Calculated properties

| Formula | Symmetry | Theory | Reflectance (λ = 450 nm) [%] | Reflectance (λ = 550 nm) [%] | Reflectance (λ = 633 nm) [%] | Reflectance (λ = 650 nm) [%] |
|---|---|---|---|---|---|---|
| Ca2Ni4CuGe3 | P-4m2 | r²SCAN | 53 | 56 | 61 | 62 |
| Sc6Rh2Sn | Immm | r²SCAN | 46 | 48 | 54 | 54 |
| tetragonal CoFe₄Ti₅ | P4/mmm | r²SCAN | 55 | 55 | 55 | 54 |
| tetragonal InPd₂Dy₂ | P4/mbm | r²SCAN | 49 | 47 | 51 | 53 |